{"compound": "BiNi2O6Sc", "space_group": "R3, No. 146", "method": "r²SCAN+U", "unit-cell volume (hexagonal axes) [Å³]": 340.8, "number of formula units Z": 3}
{"compound": "AlSb", "space_group": "F-43m", "method": "DFT (r2SCAN)", "unit-cell volume (8 atoms) [Å³]": 236.4}
{"compound": "Ti2NH", "space_group": "P3m1", "method": "DFT (r2SCAN)", "unit cell volume (Z = 1) [Å³]": 38.48, "volume per atom [Å³]": 9.620}
{"compound": "C36Ga11InN12Si36", "space_group": "Cm, No. 8", "method": "DFT (r2SCAN)", "unit-cell volume [Å³]": 2031, "number of atoms in the cell": 192}